compound, symmetry, method, result
Y4RhGa, C2/c, r2SCAN, number of electrons in occupied 4d states per Y atom 2.0; DOS-weighted average of E − E_F over occupied Y 4d states -1.60 eV; number of electrons in occupied 4d states per Rh atom 8.4; DOS-weighted average of E − E_F over occupied Rh 4d states -2.86 eV; number of electrons in occupied 4s states per Ga atom 1.2; DOS-weighted average of E − E_F over occupied Ga 4s states -6.25 eV
Ti4FeCu, "P4/mmm, #123", r2SCAN, number of electrons in occupied 3d states per Ti atom 3.0; DOS-weighted average of E − E_F over occupied Ti 3d states -1.36 eV; number of electrons in occupied 3d states per Fe atom 7.0; DOS-weighted average of E − E_F over occupied Fe 3d states -1.80 eV; number of electrons in occupied 3d states per Cu atom 9.7; DOS-weighted average of E − E_F over occupied Cu 3d states -3.44 eV
Au2Zn, "Immm, #71", r2SCAN, number of electrons in occupied 5d states per Au atom 9.8; DOS-weighted average of E − E_F over occupied Au 5d states -4.78 eV; number of electrons in occupied 3d states per Zn atom 10; DOS-weighted average of E − E_F over occupied Zn 3d states -7.85 eV
AgZn11Ga17, "Cm, #8", r2SCAN, number of electrons in occupied 4d states per Ag atom 9.7; DOS-weighted average of E − E_F over occupied Ag 4d states -5.71 eV; number of electrons in occupied 3d states per Zn atom 9.9; DOS-weighted average of E − E_F over occupied Zn 3d states -7.85 eV; number of electrons in occupied 4s states per Ga atom 1.4; DOS-weighted average of E − E_F over occupied Ga 4s states -5.77 eV
Ga2SbTe4Cl7, P21/c, r2SCAN+rVV10, number of electrons in occupied 4s states per Ga atom 0.9; occupied Ga 4s band centre relative to the VBM -9.40 eV; number of electrons in occupied 4p states per Ga atom 1.5; number of electrons in occupied 5s states per Sb atom 1.9; occupied Sb 5s band centre relative to the VBM -8.62 eV; number of electrons in occupied 5p states per Sb atom 2.8
Mg2Rh4Ga3, C2/m, r2SCAN, number of electrons in occupied 4d states per Rh atom 8.6; DOS-weighted average of E − E_F over occupied Rh 4d states -2.31 eV; number of electrons in occupied 4s states per Ga atom 1.2; DOS-weighted average of E − E_F over occupied Ga 4s states -7.08 eV; number of electrons in occupied 4p states per Ga atom 2.3; DOS-weighted average of E − E_F over occupied Ga 4p states -3.50 eV
LiPuF6, R-3, r2SCAN+U, number of electrons in occupied 6d states per Pu atom 1.2; occupied Pu 6d band centre relative to the VBM -3.03 eV; number of electrons in occupied 5f states per Pu atom 4.4; occupied Pu 5f band centre relative to the VBM -1.51 eV; number of electrons in occupied 2p states per F atom 5.4; occupied F 2p band centre relative to the VBM -2.16 eV
antiperovskite Y3InC, -, r2SCAN, number of electrons in occupied 4d states per Y atom 1.9; number of electrons in occupied 5s states per In atom 1.2; DOS-weighted average of E − E_F over occupied In 5s states -5.30 eV; number of electrons in occupied 5p states per In atom 2.7; DOS-weighted average of E − E_F over occupied In 5p states -1.16 eV; number of electrons in occupied 2p states per C atom 3.4
KC6HO4Cl2·2H2O, "P21/c, #14", r2SCAN+rVV10, number of electrons in occupied 2p states per O atom 4.7; occupied O 2p band centre relative to the VBM -4.26 eV; number of electrons in occupied 3p states per Cl atom 5.0; occupied Cl 3p band centre relative to the VBM -3.61 eV
BaMnO2Cl, "Cmcm, #63", r2SCAN+U, number of electrons in occupied 5p states per Ba atom 5.9; occupied Ba 5p band centre relative to the VBM -10.62 eV; number of electrons in occupied 3d states per Mn atom 5.0; occupied Mn 3d band centre relative to the VBM -2.74 eV; number of electrons in occupied 2p states per O atom 5.2; occupied O 2p band centre relative to the VBM -1.96 eV
Cr2Pd9Te, "P4/mmm, #123", r2SCAN, number of electrons in occupied 5p states per Te atom 3.8; DOS-weighted average of E − E_F over occupied Te 5p states -5.32 eV
Hf6PtBi, "Pm-3, #200", r2SCAN, number of electrons in occupied 6p states per Bi atom 3.4; DOS-weighted average of E − E_F over occupied Bi 6p states -4.15 eV
In2Cr3F8, "P-1, #2", r2SCAN+U+rVV10, number of electrons in occupied 2p states per F atom 5.6; occupied F 2p band centre relative to the VBM -6.14 eV
ScTiCoNi, "F-43m, #216", r2SCAN, number of electrons in occupied 3d states per Ni atom 8.8; DOS-weighted average of E − E_F over occupied Ni 3d states -2.71 eV
K2ThTeO6, "Fm-3m, #225", r2SCAN, number of electrons in occupied 5s states per Te atom 0.7; occupied Te 5s band centre relative to the VBM -8.87 eV; number of electrons in occupied 5p states per Te atom 1.2; occupied Te 5p band centre relative to the VBM -4.83 eV; number of electrons in occupied 2p states per O atom 4.9; occupied O 2p band centre relative to the VBM -1.83 eV
BaMgSe2, "Cmcm, #63", r2SCAN+rVV10, number of electrons in occupied 5p states per Ba atom 6.0; occupied Ba 5p band centre relative to the VBM -12.43 eV; number of electrons in occupied 4p states per Se atom 5.5; occupied Se 4p band centre relative to the VBM -1.59 eV
La2YSb3, C2/m, r2SCAN+rVV10, number of electrons in occupied 5d states per La atom 2.0; number of electrons in occupied 4f states per La atom 0.2; DOS-weighted average of E − E_F over occupied La 4f states -1.26 eV; number of electrons in occupied 4d states per Y atom 1.9; number of electrons in occupied 5s states per Sb atom 1.5; DOS-weighted average of E − E_F over occupied Sb 5s states -8.64 eV
SrCaS2, "P63/mmc, #194", r2SCAN+rVV10, number of electrons in occupied 3p states per S atom 5.5; occupied S 3p band centre relative to the VBM -1.46 eV
pyrostilpnite (silver thioantimonite), -, r2SCAN, number of electrons in occupied 4d states per Ag atom 9.8; occupied Ag 4d band centre relative to the VBM -3.51 eV; number of electrons in occupied 5s states per Sb atom 1.8; occupied Sb 5s band centre relative to the VBM -8.49 eV; number of electrons in occupied 5p states per Sb atom 2.5; number of electrons in occupied 3p states per S atom 4.8
C10H12N6O4S2, "P-1, #2", r2SCAN+rVV10, number of electrons in occupied 2p states per C atom 2.6; occupied C 2p band centre relative to the VBM -4.87 eV; number of electrons in occupied 1s states per H atom 0.6; occupied H 1s band centre relative to the VBM -6.04 eV; number of electrons in occupied 2p states per O atom 4.7; occupied O 2p band centre relative to the VBM -3.03 eV
CdB3O3(OH)5·H2O, "P-1, #2", r2SCAN+rVV10, number of electrons in occupied 4d states per Cd atom 10; occupied Cd 4d band centre relative to the VBM -5.58 eV; number of electrons in occupied 1s states per H atom 0.4; occupied H 1s band centre relative to the VBM -6.50 eV; number of electrons in occupied 2p states per B atom 1.1; occupied B 2p band centre relative to the VBM -5.18 eV
K3YSb2O6, "P-3m1, #164", r2SCAN, number of electrons in occupied 5p states per Sb atom 1.8; occupied Sb 5p band centre relative to the VBM -3.05 eV; number of electrons in occupied 2p states per O atom 5.1; occupied O 2p band centre relative to the VBM -2.04 eV
SrPd8P2, "C2/m, #12", r2SCAN, number of electrons in occupied 4d states per Pd atom 9.3; DOS-weighted average of E − E_F over occupied Pd 4d states -2.98 eV; number of electrons in occupied 3p states per P atom 3.5; DOS-weighted average of E − E_F over occupied P 3p states -5.05 eV
Nd4FeOS6, "P63mc, #186", r2SCAN, number of electrons in occupied 3p states per S atom 4.8; occupied S 3p band centre relative to the VBM -2.72 eV